revTPSS gives MnGeSb2TeSe4 (#8) a largest spin moment on one atom of 4.285 μB.

r²SCAN+rVV10 predicts that a sheet of CrPCl (two layers, parallel, P over Cl) has a largest spin moment on one atom of 2.719 μB.

GGA-PBEsol gives Cd4MnTe5 (I-4) a largest spin moment on one atom of 4.150 μB.

PBE+U gives Ba2Sc2CoO6 (Fmmm) a largest spin moment on one atom of 2.700 μB.

As measured, NiCl2 (CdCl2 type, R-3m) at ambient pressure has an ordered moment of 2.11 μB (for Ni). LDA+U predicts that CdCl2-type NiCl2 (R-3m) (at 1.5 GPa) has a largest spin moment on one atom of 1.546 μB.

Experimentally, YCrO3 (Pnma) has an ordered moment of 3 μB (orthorhombic perovskite, for Cr, neutron diffraction). r²SCAN predicts that YCrO3 (Pnma) (remark: not the ground state) has a largest spin moment on one atom of 2.834 μB.

r²SCAN predicts that Al2Ni9Ge (#123) ((100) in-plane biaxial strain of +1.5%) has a largest spin moment on one atom of 0.389 μB.

GGA-PBEsol predicts that a Hf-on-La substitution in LaN3O6 (#160) (1 in every 5 substituted) has a largest spin moment on one atom of 0.037 μB.

GGA-PBE gives MnMg2B6 (001) (#12) (thickness t = 18.6 Å) (remark: doubtful: the result may have an error that comes from the set-up or the analysis) a largest spin moment on one atom of 2.612 μB.

PBE+U gives Zn2CoCs2O4 (#15) a largest spin moment on one atom of 2.640 μB.

vdW-DF-cx gives a C-on-N substitution (site 3 of 5) in Al2GaB2N5 (#160) (C doping level: 6.67%) a largest spin moment on one atom of 0.432 μB.

GGA-PBE predicts that N substituting for O (site 4 of 4) in Bi2TiWO8 (C2) (12.5% N) (remark: doubtful) has a largest spin moment on one atom of 0.513 μB.

GGA-PBEsol predicts that the (101) surface of BaCo2As2 (I4/mmm) (3.7 Å film) (remark: doubtful) has a largest spin moment on one atom of 0.792 μB.

GGA-PBE predicts that a 2D slab of Bi2MnTe4 has a largest spin moment on one atom of 4.279 μB.

GGA-PBEsol gives Gd2O2Te (#139) (cell parameters taken from La2O2Te) a largest spin moment on one atom of 6.888 μB.

GGA-PBEsol gives a (110) film of LiAg (about 11 Å thick, with Gd for the outermost Li) a largest spin moment on one atom of 7.180 μB.